BaIn2O4 (space group P21/c) / HSE06 hybrid DFT / formation enthalpy -1.94 eV per atom
BaTiP2O8 (space group P-3, no. 147) / SevenNet-l3i5 (machine-learned potential) / formation enthalpy -2.73 eV per atom
CdZn5Se3S3 (space group Pmc21, no. 26) / HSE06 hybrid DFT / formation enthalpy -0.88 eV per atom
ScCoRuSn (space group F-43m, no. 216) / r2SCAN meta-GGA / formation enthalpy -0.43 eV per atom
LaAg2O4 (space group C2/c, no. 15) / r2SCAN meta-GGA / formation enthalpy -1.49 eV per atom
perovskite terbium manganite / revTPSS / formation enthalpy -2.72 eV per atom
CsNpO2(CO3) (space group P63/mmc, no. 194) / r2SCAN meta-GGA / formation enthalpy -2.55 eV per atom
fcc nickel, NSP calculation / r2SCAN meta-GGA / formation enthalpy 0.12 eV per atom